First-principles data

Crystal & Space group & Method & Remark & Result \\
\hline
Al3O6Sc & No. 164 & PET-MAD-S 1.6 (machine-learned potential) & - & unit-cell volume (Z = 1) 97.20 Å³ \\
Ge2Na2Se5 & No. 33 & r²SCAN+rVV10 & - & unit cell volume 947.9 Å³; number of atoms in the cell 36 \\
BrCl3Li2Zn & No. 8 & r2SCAN & - & cell volume (14 atoms) 334.5 Å³; volume per atom 23.89 Å³ \\
In2O3 (diindium trioxide) & No. 12 & PET-OMat-S+D3(BJ) (machine-learned potential) & - & volume of the unit cell (Z = 6) 375.8 Å³; volume per atom 12.53 Å³ \\
IrLaP2Pt & No. 119 & vdW-DF-cx & - & cell volume (Z = 2) 175.0 Å³; volume per atom 17.50 Å³ \\
AlMnTe4 & No. 10 & rev-vdW-DF2 & - & cell volume V (Z = 1) 157.5 Å³ \\
KFePdF6 & P4mm & HSE06 & - & conventional cell volume (9 atoms) 140.6 Å³ \\
PtGe2 (platinum digermanide) & No. 58 & PBEsol & - & unit cell volume (6 atoms) 104.7 Å³; volume per atom 17.45 Å³ \\
LaYV2O6 & P4/mmm & r2SCAN & not the ground state; doubtful & unit cell volume (Z = 1) 115.3 Å³ \\
CoLa2O12Sr2W2 & No. 166 & r2SCAN & - & conventional cell volume (hexagonal axes, 57 atoms) 723.4 Å³; volume per atom 12.69 Å³ \\
AlNiScZn & No. 216 & r²SCAN+rVV10 & - & unit cell volume (16 atoms) 232.0 Å³ \\
BeAl2SiN4 & Pc & r²SCAN+rVV10 & - & unit cell volume (16 atoms) 149.0 Å³ \\